GeSnTe2 (P4/mmm) by LDA => unit cell volume (4 atoms) 111.7 Å³, volume per atom 27.91 Å³
copper(I) hexafluoroantimonate (CuSbF₆) (P3̄m1, #164) by PBEsol => volume of the conventional unit cell (Z = 3) 418.3 Å³
lead aluminate (PbAl₂O₄) (Ama2, #40) by r²SCAN => volume of the unit cell 398.2 Å³, number of atoms in the cell 28
Ga₂TeSe (P3̄m1, #164) by revPBE+D3(BJ) => cell volume 212.4 Å³, number of atoms in the cell 8